First-principles data

- intermetallic Au4Ag2Cd3 (C2/m): DFT-r2SCAN volume of the unit cell 336.0 Å³, number of formula units Z 2
- Ca2Ge (P63/mmc): PET-MAD-S 1.6 (machine-learned potential) volume of the conventional unit cell 157.9 Å³, number of atoms in the cell 6
- B3 aluminum phosphide: DFT (LDA) conventional cell volume 160.3 Å³, number of atoms in the cell 8
- TlInSn2S4 (P2/m): r2SCAN+rVV10 cell volume V (8 atoms) 188.4 Å³, volume per atom 23.55 Å³
- CuAl5 (Pmmm): EAM (force field) volume of the conventional unit cell 95.42 Å³, number of atoms in the cell 6
- B5C2 (C2/c): DFT-r2SCAN volume of the conventional unit cell (Z = 8) 383.0 Å³, volume per atom 6.840 Å³
- Cd2Hg4S3Se3 (Cm): DFT-r2SCAN unit cell volume (Z = 2) 663.0 Å³, volume per atom 27.63 Å³
- HfSnS4 (Imma): DFT-r2SCAN cell volume V (Z = 4) 563.0 Å³
- GaSiAs (Imm2): r2SCAN+rVV10 cell volume 260.0 Å³, number of formula units Z 4
- Ga2AlPAs2 (I-4m2): PET-OMat-S (machine-learned potential) volume of the conventional unit cell (Z = 2) 272.4 Å³, volume per atom 22.70 Å³
- Y3Co11B4 (P6/mmm): DFT-r2SCAN unit-cell volume (Z = 1) 212.4 Å³
- potassium tantalate (R3m): DFT-PBE conventional cell volume (hexagonal axes) 196.5 Å³, number of atoms in the cell 15
- Y3Zr2N4 (yttrium zirconium nitride) (P-3m1): r2SCAN+rVV10 unit cell volume 136.1 Å³, number of atoms in the cell 9, volume per atom 15.12 Å³
- Pb4S3Te (Amm2): DFT-PBEsol cell volume 442.7 Å³, number of formula units Z 2
- LaYRu2Si2 (lanthanum yttrium ruthenium silicide) (P4mm): BEEF-vdW cell volume V (6 atoms) 122.9 Å³
- V3Cr2C (vanadium chromium carbide) (P4132): DFT-PBE unit cell volume 278.9 Å³, number of formula units Z 4, volume per atom 11.62 Å³